Simulation summary

Task: estimate the r2SCAN result for Ti₆AuSb in Pm3̄.
Answer: N(EF) including spin-orbit coupling 0.71 per eV per atom

Task: estimate the r2SCAN+rVV10 result for DyTiSbO6 in P312.
Answer: volume 12.4 Å³/atom

Task: estimate the r2SCAN+rVV10 result for SbOF₃ in P1̄.
Answer: mean Bader atomic volume of antimony 8.8 Å3, mean Bader atomic volume of oxygen 15.4 Å3 and mean Bader atomic volume of fluorine 15.0 Å3

Q: What does r2SCAN+U give for Rb₂InPuCl₆ in P2₁/c?
A: The Pu magnetic moment is 4.72 μ_B.

Q: What does r2SCAN+rVV10 give for ordered MoTe₀.₅Se₁.₅ in P3m1?
A: The electron effective mass is 0.76 mₑ.

Q: What does r2SCAN+rVV10 give for lithium fluoride (100) on a potassium manganese fluoride (100) substrate?
A: The interfacial work of separation is 0.882 J m⁻², the closest atomic contact across the interface is 2.04 Å and the interfacial dipole energy is 0.121 eV.

Q: What does r2SCAN give for Li₂PdP₂O₇ in Imma (temperature: 600 K)?
A: The frequency at 50% cumulative lattice thermal conductivity is 58 1/cm and the frequency at 90% cumulative lattice thermal conductivity is 233 1/cm.

Task: estimate the r2SCAN+U result for Rb₅Pu₂F₁₂ in C2/m.
Answer: magnetic moment per atom 0.47 Bohr magnetons per atom